DFT results

Task: estimate the DFT-LDA result for antiperovskite Ba3SnO (space group Pm-3m).
Answer: cell volume V (Z = 1) 151.5 Å³